First-principles data

| Compound | Space group | Theory | Remark | Result |
|---|---|---|---|---|
| VAlB₄ | Cmcm, No. 63 | DFT (r2SCAN) | - | cell volume V 195.4 Å³; number of atoms in the cell 24 |
| BaCdAu2(CN)6 | P1 | DFT (r2SCAN) | - | volume of the unit cell (16 atoms) 348.3 Å³ |
| Sr₂IrZn | Cm, No. 8 | DFT-PBEsol | - | volume of the conventional unit cell (Z = 2) 252.5 Å³ |
| Cs₂K₂OsO₄ | C2/m, No. 12 | DFT (r2SCAN) | - | cell volume 397.1 Å³; number of atoms in the cell 18; volume per atom 22.06 Å³ |
| SiGe₅N₈ | Pm, No. 6 | DFT-PBEsol | - | cell volume 170.8 Å³; number of formula units Z 1 |
| ordered Ta₀.₅Nb₀.₅Si | R3̄m, No. 166 | DFT-PBEsol | - | unit cell volume (hexagonal axes) 199.5 Å³; number of atoms in the cell 12 |
| MnFeNi2 | Pmmm | DFT-PBEsol | not the ground state | cell volume (4 atoms) 42.50 Å³; volume per atom 10.63 Å³ |
| Pb₄C₃Ge | P4̄m2, No. 115 | DFT (r2SCAN) | - | volume of the unit cell 174.3 Å³; number of formula units Z 1 |
| TiHfCN | R3m, No. 160 | DFT-PBE | - | unit cell volume (hexagonal axes, 12 atoms) 132.3 Å³ |
| RbEuSe₂ | R3̄m, No. 166 | PET-OMat-S (machine-learned potential) | - | cell volume V (hexagonal axes) 400.3 Å³; number of formula units Z 3 |
| orthorhombic tridymite (SiO₂) | C222₁, No. 20 | DFT (LDA) | - | unit cell volume 307.8 Å³; number of atoms in the cell 24; volume per atom 12.83 Å³ |
| Y₂GaSi₂ | P4/mbm, No. 127 | HISS | - | conventional cell volume (Z = 2) 202.9 Å³ |
| ordered Hf₀.₅Zr₀.₅N | Pmmn, No. 59 | DFT-PBEsol | - | volume of the conventional unit cell 92.57 Å³; number of atoms in the cell 8 |
| Fe₅AgSe₂ | P4/mmm, No. 123 | r²SCAN+rVV10 | - | volume of the conventional unit cell (8 atoms) 145.8 Å³ |
| Sn₂V₄C₃Ge₃ | P3m1, No. 156 | DFT (LDA) | - | unit cell volume 192.0 Å³; number of atoms in the cell 12 |
| Hf₃Si₃N₈ | R3, No. 146 | PET-OMat-S (machine-learned potential) | - | unit cell volume (hexagonal axes) 497.8 Å³; number of formula units Z 3 |
| In₃Te₂SeS | P1̄, No. 2 | PET-OMat-S (machine-learned potential) | - | unit cell volume (14 atoms) 398.6 Å³ |
| Hf₂Te | C2/m, No. 12 | DFT (r2SCAN) | - | unit cell volume 2240 Å³; number of atoms in the cell 84 |
| Mg₄P₂Se | P4/mmm, No. 123 | DFT-PBEsol | - | volume of the conventional unit cell 148.2 Å³; number of formula units Z 1; volume per atom 21.18 Å³ |
| MoTiN₂ | P4/mmm, No. 123 | PET-OMAD-S (machine-learned potential) | - | cell volume V 38.29 Å³; number of formula units Z 1; volume per atom 9.572 Å³ |
| Sn₂CoN₂ | I4/mmm, No. 139 | MACE-MPA-0 (machine-learned potential) | doubtful: it relaxed to a cell whose proportions differ from the given one's by over 8% | cell volume V (10 atoms) 133.2 Å³ |
| Y₃GaTe₂ | I4/mmm, No. 139 | DFT (r2SCAN) | - | conventional cell volume 342.5 Å³; number of formula units Z 2; volume per atom 28.54 Å³ |
| NbI₅ | P1̄, No. 2 | HSE06+D3 | - | cell volume V (12 atoms) 431.6 Å³; volume per atom 35.97 Å³ |
| Hf₅BSn₃ | P6₃/mcm, No. 193 | SevenNet-0 (machine-learned potential) | - | unit cell volume 362.4 Å³; number of atoms in the cell 18 |
| Ag₂RhCu | P4mm, No. 99 | MS1 | - | cell volume V (4 atoms) 58.96 Å³ |
| LaBiOS2 | P4/nmm | vdW-DF3-opt2 | - | unit cell volume 227.0 Å³; number of formula units Z 2 |
| Gd₃CuO₆ | P1̄, No. 2 | LDA+U | - | unit cell volume (Z = 1) 128.0 Å³ |
| In₄AsBi₃ | P4̄3m, No. 215 | DFT-PBEsol | - | unit-cell volume 282.4 Å³; number of atoms in the cell 8 |
| NaRuF₆ | R3̄, No. 148 | MS1 | - | cell volume V (hexagonal axes, 24 atoms) 372.0 Å³ |
| RePd2PtO6 | Cmmm | vdW-DF2 | - | unit cell volume 252.5 Å³; number of atoms in the cell 20 |
| Na₃CoO₄ | Pmn2₁, No. 31 | DFT (r2SCAN) | - | unit cell volume 231.4 Å³; number of formula units Z 2 |
| LuIr | P63/mmc | DFT-PBEsol | - | volume of the unit cell 84.57 Å³; number of atoms in the cell 4 |